ThCdAsN [P4/nmm] by DD-RSH-CAM with spin-orbit coupling => theoretical excess of the least direct gap over the band gap by DD-RSH-CAM 0.00 eV
CsBi2ClF6 [#44] by DD-RSH-CAM with spin-orbit coupling => theoretical excess of the least direct gap over the band gap by DD-RSH-CAM 0.20 eV
Sn3Se2Br2 [C2/m] by DD-RSH-CAM with spin-orbit coupling => theoretical excess of the least direct gap over the band gap by DD-RSH-CAM 0.36 eV
CsSbS2 [#15] by DD-RSH-CAM with spin-orbit coupling => theoretical excess of the least direct gap over the band gap by DD-RSH-CAM 0.00 eV
NaInSe2 [#122] by DD-RSH-CAM with spin-orbit coupling => theoretical excess of the least direct gap over the band gap by DD-RSH-CAM 0.00 eV
RbAgSe [P63/mmc] by DD-RSH-CAM with spin-orbit coupling => theoretical excess of the least direct gap over the band gap by DD-RSH-CAM 0.00 eV
Ag2GeS3 [#36] by DD-RSH-CAM with spin-orbit coupling => theoretical excess of the least direct gap over the band gap by DD-RSH-CAM 0.17 eV